{"compound": "GaN/a-AlPrO3 interface", "method": "dielectric-dependent PBE0", "remark": "a learned potential made the glass; 4f levels left out", "calculated forbidden gap width of the dielectric [eV]": 5.97}
{"compound": "MoSe2 monolayer/a-Ga0.6Ta0.4O1.9 interface", "method": "dielectric-dependent PBE0", "remark": "a learned potential made the glass; this method failed its lab check", "calculated forbidden gap width of the dielectric [eV]": 5.892}